Simulation summary

TiNbCP (P-6m2); r2SCAN; ω_p: 2.39 eV; Fermi velocity v_F (rms): 3.51 ×10⁵ m/s; figure of merit ρ_0λ: 33.9 ×10⁻¹⁶ Ω m²; lowest free-carrier plasma energy: 2.08 eV; maximum plasma frequency: 2.52 eV; ρ × λ (best axis): 29.5 ×10⁻¹⁶ Ω m²
Ta2NiAl (P4mm); r2SCAN; ω_p: 4.47 eV; Fermi velocity v_F (rms): 4.55 ×10⁵ m/s; figure of merit ρ_0λ: 11.9 ×10⁻¹⁶ Ω m²; lowest free-carrier plasma energy: 3.71 eV; maximum plasma frequency: 4.80 eV; ρ × λ (best axis): 10.3 ×10⁻¹⁶ Ω m²
trimanganese carbide (Mn3C) (Pnma); r2SCAN; ω_p: 2.40 eV; Fermi velocity v_F (rms): 2.17 ×10⁵ m/s; figure of merit ρ_0λ: 20.1 ×10⁻¹⁶ Ω m²; lowest free-carrier plasma energy: 2.32 eV; maximum plasma frequency: 2.49 eV; ρ × λ (best axis): 19.6 ×10⁻¹⁶ Ω m²
Hf3Al3N (Fd-3m); r2SCAN; ω_p: 2.62 eV; Fermi velocity v_F (rms): 3.16 ×10⁵ m/s; figure of merit ρ_0λ: 24.9 ×10⁻¹⁶ Ω m²
Ti3PtC (Imma); r2SCAN; ω_p: 2.67 eV; Fermi velocity v_F (rms): 3.50 ×10⁵ m/s; figure of merit ρ_0λ: 25.3 ×10⁻¹⁶ Ω m²; lowest free-carrier plasma energy: 2.39 eV; maximum plasma frequency: 2.82 eV; ρ × λ (best axis): 22.6 ×10⁻¹⁶ Ω m²
Zr5Ga (P-62m); r2SCAN; ω_p: 2.51 eV; Fermi velocity v_F (rms): 2.70 ×10⁵ m/s; figure of merit ρ_0λ: 21.9 ×10⁻¹⁶ Ω m²; lowest free-carrier plasma energy: 2.34 eV; maximum plasma frequency: 2.81 eV; ρ × λ (best axis): 19.0 ×10⁻¹⁶ Ω m²
Ca4MgAg (F-43m); r2SCAN; ω_p: 2.57 eV; Fermi velocity v_F (rms): 3.00 ×10⁵ m/s; figure of merit ρ_0λ: 23.7 ×10⁻¹⁶ Ω m²
BaCaCuSi3 (Fmmm); r2SCAN; ω_p: 1.71 eV; Fermi velocity v_F (rms): 4.18 ×10⁵ m/s; figure of merit ρ_0λ: 73.1 ×10⁻¹⁶ Ω m²; lowest free-carrier plasma energy: 1.35 eV; maximum plasma frequency: 1.94 eV; ρ × λ (best axis): 57.3 ×10⁻¹⁶ Ω m²
LaYAu2Si2 (P-3m1); r2SCAN; ω_p: 2.86 eV; Fermi velocity v_F (rms): 4.43 ×10⁵ m/s; figure of merit ρ_0λ: 30.1 ×10⁻¹⁶ Ω m²; lowest free-carrier plasma energy: 1.69 eV; maximum plasma frequency: 3.29 eV; ρ × λ (best axis): 24.1 ×10⁻¹⁶ Ω m²
CoNi2AuN (P4/mmm); r2SCAN; ω_p: 3.53 eV; Fermi velocity v_F (rms): 3.31 ×10⁵ m/s; figure of merit ρ_0λ: 14.6 ×10⁻¹⁶ Ω m²; lowest free-carrier plasma energy: 3.13 eV; maximum plasma frequency: 3.71 eV; ρ × λ (best axis): 13.9 ×10⁻¹⁶ Ω m²
Sr3Ge5 (P-62m); r2SCAN; ω_p: 2.69 eV; Fermi velocity v_F (rms): 4.62 ×10⁵ m/s; figure of merit ρ_0λ: 33.7 ×10⁻¹⁶ Ω m²; lowest free-carrier plasma energy: 2.52 eV; maximum plasma frequency: 3.00 eV; ρ × λ (best axis): 26.1 ×10⁻¹⁶ Ω m²
YSc2MgAu4 (R-3m); r2SCAN; ω_p: 3.73 eV; Fermi velocity v_F (rms): 5.01 ×10⁵ m/s; figure of merit ρ_0λ: 19.1 ×10⁻¹⁶ Ω m²; lowest free-carrier plasma energy: 3.60 eV; maximum plasma frequency: 3.98 eV; ρ × λ (best axis): 17.1 ×10⁻¹⁶ Ω m²
FeNp2N3 (Immm); r2SCAN; ω_p: 2.89 eV; Fermi velocity v_F (rms): 2.69 ×10⁵ m/s; figure of merit ρ_0λ: 19.5 ×10⁻¹⁶ Ω m²; lowest free-carrier plasma energy: 2.22 eV; maximum plasma frequency: 3.84 eV; ρ × λ (best axis): 14.5 ×10⁻¹⁶ Ω m²
Sc2AuS (Cmcm); r2SCAN; ω_p: 3.60 eV; Fermi velocity v_F (rms): 4.32 ×10⁵ m/s; figure of merit ρ_0λ: 17.5 ×10⁻¹⁶ Ω m²; lowest free-carrier plasma energy: 1.85 eV; maximum plasma frequency: 4.52 eV; ρ × λ (best axis): 11.3 ×10⁻¹⁶ Ω m²
Ba4AuSn (C2/c); r2SCAN; ω_p: 1.34 eV; Fermi velocity v_F (rms): 2.10 ×10⁵ m/s; figure of merit ρ_0λ: 66.1 ×10⁻¹⁶ Ω m²; lowest free-carrier plasma energy: 0.84 eV; maximum plasma frequency: 1.69 eV; ρ × λ (best axis): 46.0 ×10⁻¹⁶ Ω m²
Ba5Ca (P4/mmm); r2SCAN; ω_p: 1.87 eV; Fermi velocity v_F (rms): 3.28 ×10⁵ m/s; figure of merit ρ_0λ: 49.5 ×10⁻¹⁶ Ω m²; lowest free-carrier plasma energy: 1.76 eV; maximum plasma frequency: 2.07 eV; ρλ product along the least favorable axis: 55.1 ×10⁻¹⁶ Ω m²
tricopper silicide (Cu3Si) (I4/mmm); r2SCAN; ω_p: 7.92 eV; Fermi velocity v_F (rms): 9.83 ×10⁵ m/s; figure of merit ρ_0λ: 8.21 ×10⁻¹⁶ Ω m²; lowest free-carrier plasma energy: 7.88 eV; maximum plasma frequency: 8.00 eV; ρ × λ (best axis): 8.08 ×10⁻¹⁶ Ω m²
MgCo6P4 (P-6m2); r2SCAN; ω_p: 2.30 eV; Fermi velocity v_F (rms): 2.38 ×10⁵ m/s; figure of merit ρ_0λ: 25.9 ×10⁻¹⁶ Ω m²; lowest free-carrier plasma energy: 2.09 eV; maximum plasma frequency: 2.68 eV; ρ × λ (best axis): 17.7 ×10⁻¹⁶ Ω m²
Sr2AgZn3 (Imm2); r2SCAN; ω_p: 4.73 eV; Fermi velocity v_F (rms): 5.42 ×10⁵ m/s; figure of merit ρ_0λ: 13.8 ×10⁻¹⁶ Ω m²; lowest free-carrier plasma energy: 3.96 eV; maximum plasma frequency: 5.64 eV; ρ × λ (best axis): 10.9 ×10⁻¹⁶ Ω m²
BaNiS2 (P4/nmm); r2SCAN; ω_p: 1.46 eV; Fermi velocity v_F (rms): 2.43 ×10⁵ m/s; figure of merit ρ_0λ: 60.1 ×10⁻¹⁶ Ω m²; lowest free-carrier plasma energy: 0.85 eV; maximum plasma frequency: 1.68 eV; ρ × λ (best axis): 47.9 ×10⁻¹⁶ Ω m²
Ca2Fe2C3 (C2/m); r2SCAN; ω_p: 3.54 eV; Fermi velocity v_F (rms): 4.36 ×10⁵ m/s; figure of merit ρ_0λ: 18.1 ×10⁻¹⁶ Ω m²; lowest free-carrier plasma energy: 1.98 eV; maximum plasma frequency: 4.73 eV; ρ × λ (best axis): 11.4 ×10⁻¹⁶ Ω m²
Sr2YHfAs4 (P2/m); r²SCAN+rVV10; ω_p: 2.79 eV; Fermi velocity v_F (rms): 4.79 ×10⁵ m/s; figure of merit ρ_0λ: 32.0 ×10⁻¹⁶ Ω m²; lowest free-carrier plasma energy: 2.20 eV; maximum plasma frequency: 3.06 eV; ρ × λ (best axis): 26.7 ×10⁻¹⁶ Ω m²
ordered BaGa1.5Al0.5 (Cm); r2SCAN; ω_p: 2.11 eV; Fermi velocity v_F (rms): 5.53 ×10⁵ m/s; figure of merit ρ_0λ: 65.9 ×10⁻¹⁶ Ω m²; lowest free-carrier plasma energy: 1.57 eV; maximum plasma frequency: 2.57 eV; ρ × λ (best axis): 47.6 ×10⁻¹⁶ Ω m²
Mg4CuZn (I422); r2SCAN; ω_p: 6.66 eV; Fermi velocity v_F (rms): 10.2 ×10⁵ m/s; figure of merit ρ_0λ: 12.0 ×10⁻¹⁶ Ω m²; lowest free-carrier plasma energy: 6.39 eV; maximum plasma frequency: 6.80 eV; ρ × λ (best axis): 11.5 ×10⁻¹⁶ Ω m²
FePd5Te (P4/mmm); r2SCAN; ω_p: 2.53 eV; Fermi velocity v_F (rms): 2.68 ×10⁵ m/s; figure of merit ρ_0λ: 23.3 ×10⁻¹⁶ Ω m²; lowest free-carrier plasma energy: 2.19 eV; maximum plasma frequency: 2.68 eV; ρ × λ (best axis): 19.7 ×10⁻¹⁶ Ω m²
Y5PtCu4 (P4/mmm); r2SCAN; ω_p: 4.76 eV; Fermi velocity v_F (rms): 5.64 ×10⁵ m/s; figure of merit ρ_0λ: 12.6 ×10⁻¹⁶ Ω m²; lowest free-carrier plasma energy: 3.92 eV; maximum plasma frequency: 5.13 eV; ρ × λ (best axis): 10.8 ×10⁻¹⁶ Ω m²
Tb2Co2I (P6_3/mmc); r2SCAN; ω_p: 2.46 eV; Fermi velocity v_F (rms): 3.54 ×10⁵ m/s; figure of merit ρ_0λ: 32.0 ×10⁻¹⁶ Ω m²; lowest free-carrier plasma energy: 1.19 eV; maximum plasma frequency: 2.89 eV; ρ × λ (best axis): 24.0 ×10⁻¹⁶ Ω m²
niobium(IV) oxide (NbO2) (P2_1/c); r2SCAN; ω_p: 0.61 eV; Fermi velocity v_F (rms): 1.73 ×10⁵ m/s; figure of merit ρ_0λ: 250 ×10⁻¹⁶ Ω m²; lowest free-carrier plasma energy: 0.20 eV; maximum plasma frequency: 0.98 eV; ρ × λ (best axis): 101 ×10⁻¹⁶ Ω m²
ordered LaMg0.5Zn1.5 (P-3m1); r2SCAN; ω_p: 2.58 eV; Fermi velocity v_F (rms): 3.14 ×10⁵ m/s; figure of merit ρ_0λ: 25.1 ×10⁻¹⁶ Ω m²; lowest free-carrier plasma energy: 2.42 eV; maximum plasma frequency: 2.88 eV; ρ × λ (best axis): 21.5 ×10⁻¹⁶ Ω m²
Ru6PdP4 (P-6m2); r2SCAN; ω_p: 2.34 eV; Fermi velocity v_F (rms): 1.99 ×10⁵ m/s; figure of merit ρ_0λ: 22.4 ×10⁻¹⁶ Ω m²; lowest free-carrier plasma energy: 2.15 eV; maximum plasma frequency: 2.69 eV; ρ × λ (best axis): 17.7 ×10⁻¹⁶ Ω m²
Sc2Ni3Si5 (Cmc2_1); r2SCAN; ω_p: 1.97 eV; Fermi velocity v_F (rms): 2.68 ×10⁵ m/s; figure of merit ρ_0λ: 39.9 ×10⁻¹⁶ Ω m²; lowest free-carrier plasma energy: 0.79 eV; maximum plasma frequency: 2.42 eV; ρ × λ (best axis): 23.7 ×10⁻¹⁶ Ω m²
ZrTaRu (Cmcm); r2SCAN; ω_p: 4.53 eV; Fermi velocity v_F (rms): 5.91 ×10⁵ m/s; figure of merit ρ_0λ: 14.8 ×10⁻¹⁶ Ω m²; lowest free-carrier plasma energy: 3.10 eV; maximum plasma frequency: 5.36 eV; ρ × λ (best axis): 10.9 ×10⁻¹⁶ Ω m²